* TlCdZrF7 in Cmcm: r2SCAN0 formation energy -3.3 eV/atom
* MgIn2Te4 in I-4: rev-vdW-DF2 density 5.11 g/cm³, energy above competing phases -16 meV/atom; vs measured: MgIn2Te4 (β-Cu2HgI4 type, I-42m): density = 5.39 g/cm³
* HfRu2Si2 in I4/mmm: r²SCAN formation energy -0.8 eV/atom
* NaAuF4 in I4/mcm: r2SCAN+rVV10 density 6.15 g/cm³, energy above competing phases -104 meV/atom, cohesive energy 3.34 eV/atom; vs measured: density = 5.88 g/cm³ (KBrF4 type, powder, X-ray density)
* SrZrF6 in Cmme, gap: HSE06, wavelength: 589, thickness: 500: r²SCAN theoretical Kane energy of the transition across the least direct gap 0.00 eV
* KNa3H4 in Pm-3m: PBEsol density 1.440 g/cm³, mean distance to the nearest neighbour 2.528 Å, lattice constant a 5.056 Å, mean distance from Na to its 6 nearest neighbours 2.528 Å, mean distance from K to its 6 nearest neighbours 2.528 Å
* IrBr3 in C2/m: r²SCAN electronic permittivity 5.47
* Sc2O2ICl in Pmmn: HSE06+D3 formation energy -3.0 eV/atom